DFT results

triclinic SrCa2Pb4S7 (space group P1); r2SCAN+rVV10; magnetic moment per formula unit 0.00 μB
hexagonal GdCo3B2 (space group P6/mmm); DFT (r2SCAN) (remark: other calculations of this phase find no net moment); magnetic moment per formula unit 7.96 μB
monoclinic Na23Sb7S32 (space group C2); DFT (r2SCAN); magnetic moment per formula unit 0.00 μB
rhombohedral Li3RhSi (space group R3m); r2SCAN+rVV10; magnetic moment per formula unit 0.00 μB
spinel cadmium aluminum oxide; DFT (r2SCAN); magnetic moment per formula unit 0.00 μB
tetragonal Pt2CdZn (space group P4/mmm); DFT (PBE); magnetic moment per formula unit 0.00 μB
trigonal ZnMnCl6 (space group P-31m); r2SCAN+U+rVV10; magnetic moment per formula unit 0.00 μB
B2 thallous chloride; HSE06+D3; magnetic moment per formula unit 0.00 μB
tetragonal BaAl4 (space group I4/mmm); r2SCAN+rVV10; magnetic moment per formula unit 0.00 μB
cubic GdNi2 (space group Fd-3m); DFT (r2SCAN); magnetic moment per formula unit 7.06 μB
cubic RuCuZn2 (space group Pm-3m); rMS-RPBEl; magnetic moment per formula unit 0.34 μB
hexagonal LuPtSi (space group P-62m); DFT (PBE); magnetic moment per formula unit 0.00 μB
trigonal CsCr(PO4)2 (space group P-3); r2SCAN+U; magnetic moment per formula unit 1.00 μB
cubic HoIn3 (space group Pm-3m); DFT (PBEsol) (remark: other calculations of this phase find no net moment); magnetic moment per formula unit 3.59 μB
RhCoNi2 (space group C2/m); DFT (PBE) (remark: another spin order may be lower); magnetic moment per formula unit 3.79 μB
rhombohedral CuPbF6 (space group R-3); N12 (remark: another spin order may be lower); magnetic moment per formula unit 1.00 μB